{"compound": "Gd3BiO3 (100) (C2/m) deposited on NaCl (100) (Fm-3m)", "method": "r²SCAN+rVV10 with HSE06 band edges", "remark": "4f levels left out", "band offset VBM(Gd3BiO3) − VBM(NaCl) [eV]": 6.07, "band offset CBM(Gd3BiO3) − CBM(NaCl) [eV]": 0.00678}
{"compound": "TaMnO2F4", "space_group": "P4/mmm", "system": "superlattice period 1 + 1", "method": "HSE06", "DOS within ~0.4 eV of EF [states/eV per atom]": 0.048, "spin polarization around the Fermi energy [%]": 59.45, "maximum site-projected spin moment [μB]": 3.761}
{"compound": "Na2YIO6", "space_group": "P21/c", "method": "r2SCAN", "E above hull [meV atom⁻¹]": 0.0, "E_coh [eV atom⁻¹]": 4.30, "mass density [g/cm3]": 4.72, "formation energy with SOC [eV atom⁻¹]": -1.832}
{"compound": "trechmannite AgAsS2", "method": "r2SCAN", "vibrational free energy at 50 K [meV atom⁻¹]": 31, "vibrational free energy at 100 K [meV atom⁻¹]": 25, "vibrational free energy at 200 K [meV atom⁻¹]": 2, "vibrational free energy at 298 K [meV atom⁻¹]": -32, "vibrational free energy at 600 K [meV atom⁻¹]": -177, "vibrational free energy at 1000 K [meV atom⁻¹]": -429}
{"compound": "ZnScInS4", "space_group": "Imma", "method": "r2SCAN", "E above hull [meV atom⁻¹]": 20, "E_coh [eV atom⁻¹]": 4.14, "mass density [g/cm3]": 3.97}
{"compound": "Ba2LuO4", "space_group": "I4/mmm", "method": "r2SCAN", "B/G ratio": 2.08, "speed of longitudinal sound waves [km/s]": 4.78, "transverse acoustic velocity [km/s]": 2.59, "average sound velocity [km/s]": 2.89, "ΘD [K]": 331, "minimal lattice thermal conductivity (k_min) [W m-1 K-1]": 0.82}
{"compound": "K2NaBO3", "space_group": "C2", "method": "r2SCAN", "splitting of the top two valence bands [eV]": 0.00}
{"compound": "MgFeAl4", "space_group": "Pmma", "method": "r2SCAN", "main component Vzz of the EFG tensor at Mg [×10²¹ V/m²]": -1.24, "asymmetry parameter η of the Mg EFG tensor": 0.24, "unsigned quadrupole coupling constant (QCC) of Mg [MHz]": 5.98, "highest pure quadrupole resonance frequency of magnesium [MHz]": 1.77, "main component Vzz of the EFG tensor at Fe [×10²¹ V/m²]": 4.07, "asymmetry parameter η of the Fe EFG tensor": 0.51}
{"compound": "CaLaPt", "space_group": "F-43m", "method": "r2SCAN", "ΔEf [eV atom⁻¹]": -0.81}
{"compound": "AuAlS2", "space_group": "P2/c", "system": "+0.75% strain applied along the [001] axis", "method": "HSE06", "lowest optical phonon frequency at Γ (imaginary shown as negative) [cm⁻¹]": 45.93}
{"compound": "YCrPt6", "space_group": "P4/mmm", "method": "LDA", "volume [Å3/atom]": 15.3}
{"compound": "C20H20Br4I2N4", "space_group": "P-1", "method": "r²SCAN+rVV10", "E above hull [meV atom⁻¹]": 332, "E_coh [eV atom⁻¹]": 4.56, "mass density [g/cm3]": 2.50, "formation energy with SOC [eV atom⁻¹]": 0.019}
{"compound": "InGaAs2 (100) (P-4m2) [zincblende (110)] deposited on ZnSnAs2 (110) (I-42d)", "method": "r²SCAN+rVV10", "remark": "not checked against measurements", "band offset VBM(InGaAs2) − VBM(ZnSnAs2) [eV]": -0.03, "band offset CBM(InGaAs2) − CBM(ZnSnAs2) [eV]": -0.07}
{"compound": "Hf6NbCr2In3", "space_group": "Cmmm", "method": "r²SCAN+rVV10", "ΔEf [eV atom⁻¹]": -0.09}
{"compound": "RbMnTiCl6", "space_group": "C2/c", "method": "r²SCAN+U+rVV10", "site-projected magnetic moment of Mn [μB]": 4.48, "site-projected magnetic moment of Ti [μB]": 0.85}
{"compound": "Si0.76Al0.24O1.742N0.092 glass", "method": "r²SCAN+rVV10", "remark": "a learned potential made the glass", "average Born effective charge of Al [e]": 2.65, "average Born effective charge of N [e]": -1.94, "average Born effective charge of O [e]": -1.65, "average Born effective charge of Si [e]": 3.17}
{"compound": "ScMg2SnC", "space_group": "P4/mmm", "method": "r2SCAN", "plasma energy ħω_p [eV]": 4.56, "root-mean-square Fermi velocity [×10⁵ m/s]": 5.58, "resistivity–mean free path product (ρλ) [×10⁻¹⁶ Ω m²]": 13.9, "ωp,min [eV]": 3.95, "maximum Drude plasma frequency [eV]": 5.57, "electrical resistivity times electron mean free path (ρ·λ) for transport along the best axis [×10⁻¹⁶ Ω m²]": 9.63}
{"compound": "LaMnF7", "space_group": "P21/c", "method": "r²SCAN+U", "mh* (4° from c*) [m₀]": 40, "mh* along b [m₀]": 46}
{"compound": "NpHfN2Te", "space_group": "P21/m", "method": "r²SCAN shifted to the HSE06 gap", "refractive index n (λ → ∞)": 3.12, "electronic dielectric constant": 9.74, "optical constant n at 589 nm": 3.58, "zero-frequency electronic birefringence Δn(0)": 0.244, "optical anisotropy Δn (589 nm)": 0.419, "direct absorption edge (α = 1 μm⁻¹) [eV]": 1.66}
{"compound": "Sr8Bi5As", "space_group": "I-4", "method": "r²SCAN+rVV10", "G [GPa]": 15.9, "Young's modulus E [GPa]": 41.3, "Poisson's ratio (μ)": 0.30, "mass density [g/cm3]": 6.06, "bulk modulus B [GPa]": 33.7, "A^U": 1.0}
{"compound": "PbSnSSe", "space_group": "R3m", "system": "-3% (0001) biaxial strain", "method": "LDA", "calculated electronic band gap [eV]": 0.00}
{"compound": "Ga2InN2Sb", "space_group": "Cm", "method": "HSE06", "remark": "doubtful: it relaxed to a cell whose proportions differ from the given one's by over 8%", "volume [Å3/atom]": 17.2}
{"compound": "ZrSnSSe3", "space_group": "Pmn21", "system": "ultrathin sheet, 1-layer", "method": "r²SCAN+D3(BJ)", "cleaving energy [J m-2]": 0.30}
{"compound": "La2Pd4InSi3", "space_group": "P-4m2", "method": "r2SCAN", "plasma energy ħω_p [eV]": 4.27, "root-mean-square Fermi velocity [×10⁵ m/s]": 4.93, "resistivity–mean free path product (ρλ) [×10⁻¹⁶ Ω m²]": 14.5, "ωp,min [eV]": 3.06, "maximum Drude plasma frequency [eV]": 4.77, "electrical resistivity times electron mean free path (ρ·λ) for transport along the best axis [×10⁻¹⁶ Ω m²]": 11.5}